Simulation summary

## Na3Tl2NbSe6 (C2/m)
r2SCAN+rVV10 results
mean interband ε″ (800–2500 nm): 13

## YbAuBi (P6_3mc)
r2SCAN+rVV10 results
mean interband ε″ (800–2500 nm): 20

## GeNbTe (P4/nmm)
r2SCAN+rVV10 results
mean interband ε″ (800–2500 nm): 10

## Ba2GeSi2 (C2/m)
DFT-r2SCAN results
mean interband ε″ (800–2500 nm): 21

## Ca3Au2Bi3 (Cmcm)
r2SCAN+rVV10 results
mean interband ε″ (800–2500 nm): 18

## Ru2TaSi (I4/mmm)
DFT-r2SCAN results
mean interband ε″ (800–2500 nm): 4.7

## Sc2AsS (P6_3/mmc)
DFT-r2SCAN results
mean interband ε″ (800–2500 nm): 11

## Mg2Au9Zn (P4/mmm)
DFT-r2SCAN results
mean interband ε″ (800–2500 nm): 18

## Pd8Cu2Al (C2/m)
DFT-r2SCAN results
mean interband ε″ (800–2500 nm): 50

## CaAu3 (Pmmn)
DFT-r2SCAN results
mean interband ε″ (800–2500 nm): 28

## TiPtCuAu (I-4m2)
DFT-r2SCAN results
mean interband ε″ (800–2500 nm): 34

## LaTaNbRu2 (I-4m2)
DFT-r2SCAN results
mean interband ε″ (800–2500 nm): 29

## Hf6NbSn2 (P-62m)
DFT-r2SCAN results
mean interband ε″ (800–2500 nm): 44

## Fe2MnGa (I4/mmm)
DFT-r2SCAN results
mean interband ε″ (800–2500 nm): 43

## ZrOsP (Pnma)
DFT-r2SCAN results
mean interband ε″ (800–2500 nm): 17

## NpPo (R-3m)
r2SCAN+rVV10 results
mean interband ε″ (800–2500 nm): 21